Computed values

compound  symmetry  theory  result
K3WO3F3  R3, No. 146  PBEsol  energy of formation -2.58 eV/atom
FrTi2Cl7  P21/m, No. 11  r²SCAN+U+rVV10  sizes of spin moments (with spin-orbit coupling, Ti) 0.79 μB